| formula | space group | functional | result |
|---|---|---|---|
| orthorhombic Al2PtTa | Cmmm | AM05 | unit cell volume (8 atoms) 122.1 Å³ |
| cubic CrNb2Ru | Fm-3m | r²SCAN-L | unit cell volume (16 atoms) 245.6 Å³; volume per atom 15.35 Å³ |